Mg6CuIn3 (#11); r²SCAN; energy above the convex hull 87 meV/atom; cohesive energy per atom 2.18 eV/atom; D(E_F) 0.37 per eV per atom; band value of the electronic specific heat coefficient 8.6 mJ/(mol K²); calculated density 4.18 g cm⁻³
CuAgAl2Se4 (#82); PET-OMAD-S (machine-learned potential); directionally averaged linear coefficient of thermal expansion (CTE) at 300 K 5.561 ppm/°C; thermodynamic Grüneisen parameter γ_th at 300 K 0.636; C_p at 300 K 185.44 J/(mol K); entropy at 298.15 K 290.56 J/(mol K)
K3AuO (potassium auride oxide) (#221); r²SCAN+rVV10; vibrational entropy S_vib at T = 50 K 56.5 J/(mol K); vibrational entropy S_vib at T = 100 K 112.5 J/(mol K); vibrational entropy S_vib at T = 200 K 185.0 J/(mol K); vibrational entropy S_vib at T = 298 K 231.5 J/(mol K); vibrational entropy S_vib at T = 600 K 317.0 J/(mol K); vibrational entropy S_vib at T = 1000 K 380.0 J/(mol K)
Zr2CoAs2 (#194); PBEsol+DMFT; Sommerfeld coefficient γ 20.230 mJ/(mol K²)
Hf2ZrSn (#123); r²SCAN; energy above the convex hull 71 meV/atom; cohesive energy per atom 5.72 eV/atom; D(E_F) 0.81 per eV per atom; band value of the electronic specific heat coefficient 7.60 mJ/(mol K²); calculated density 10.8 g cm⁻³; formation energy with SOC -0.306 eV/atom
Y3Pd7Ge2 (I4/mmm); r²SCAN; energy above the convex hull 79 meV/atom; cohesive energy per atom 4.91 eV/atom; D(E_F) 0.51 per eV per atom; band value of the electronic specific heat coefficient 14.5 mJ/(mol K²); calculated density 8.70 g cm⁻³
U3ScSb5 (#193); r²SCAN+rVV10; energy above the convex hull 0.0 meV/atom; cohesive energy per atom 4.79 eV/atom; D(E_F) 0.59 per eV per atom; band value of the electronic specific heat coefficient 12.51 mJ/(mol K²); calculated density 9.73 g cm⁻³; formation energy with SOC -0.762 eV/atom
Ba2Pd(AsO4)2 (#12); r²SCAN; C_v(50 K) 65 J/(mol K); C_v(100 K) 131 J/(mol K); C_v(200 K) 207 J/(mol K); C_v(298 K) 248 J/(mol K); C_v(600 K) 298 J/(mol K); C_v(1000 K) 313 J/(mol K)
Zr3Rh (#123); r²SCAN; energy above the convex hull 21 meV/atom; cohesive energy per atom 6.05 eV/atom; D(E_F) 0.96 per eV per atom; band value of the electronic specific heat coefficient 9.04 mJ/(mol K²); calculated density 7.72 g cm⁻³; vs experiment: Zr3Rh (amorphous): density = 7.56 g/cm³ (melt-spun metallic glass, nominal composition); Zr3Rh (amorphous): Sommerfeld coefficient = 6.5 ×10⁻⁴ k_B/K per atom (specific heat)
Zr2InBi2 (P4/mbm); r²SCAN+rVV10; energy above the convex hull 105 meV/atom; cohesive energy per atom 4.28 eV/atom; D(E_F) 0.55 per eV per atom; band value of the electronic specific heat coefficient 6.45 mJ/(mol K²); calculated density 9.45 g cm⁻³; formation energy with SOC -0.322 eV/atom
K2Y4Cu4Se9 (#12); r²SCAN; C_v(50 K) 188 J/(mol K); C_v(100 K) 352 J/(mol K); C_v(200 K) 437 J/(mol K); C_v(298 K) 456 J/(mol K); C_v(600 K) 469 J/(mol K); C_v(1000 K) 473 J/(mol K)
K2LiEuI6 (#225); r²SCAN+rVV10; energy above the convex hull 99 meV/atom; cohesive energy per atom 2.89 eV/atom; D(E_F) 0.65 per eV per atom; band value of the electronic specific heat coefficient 15.4 mJ/(mol K²); calculated density 3.96 g cm⁻³; formation energy with SOC -1.426 eV/atom
K3ScSi2O7 (#194); r²SCAN; vibrational entropy S_vib at T = 50 K 17 J/(mol K); vibrational entropy S_vib at T = 100 K 70 J/(mol K); vibrational entropy S_vib at T = 200 K 178 J/(mol K); vibrational entropy S_vib at T = 298 K 265 J/(mol K); vibrational entropy S_vib at T = 600 K 452 J/(mol K); vibrational entropy S_vib at T = 1000 K 608 J/(mol K)
BaInCr2O8 (#147); r²SCAN+U; energy above the convex hull 86 meV/atom; D(E_F) 0.42 per eV per atom; band value of the electronic specific heat coefficient 11.8 mJ/(mol K²); calculated density 4.38 g cm⁻³
Ba3Zn2In9 (Immm); r²SCAN; energy above the convex hull 80 meV/atom; cohesive energy per atom 2.61 eV/atom; D(E_F) 0.42 per eV per atom; band value of the electronic specific heat coefficient 13.9 mJ/(mol K²); calculated density 6.58 g cm⁻³
Sc2S3 (Pnma); r²SCAN; vibrational entropy S_vib at T = 50 K 9.0 J/(mol K); vibrational entropy S_vib at T = 100 K 36.5 J/(mol K); vibrational entropy S_vib at T = 200 K 93.5 J/(mol K); vibrational entropy S_vib at T = 298 K 136.0 J/(mol K); vibrational entropy S_vib at T = 600 K 218.5 J/(mol K); vibrational entropy S_vib at T = 1000 K 281.0 J/(mol K); vs experiment: Sc2S3 (Fddd): standard entropy = 29.5 cal/(mol K) (298 K)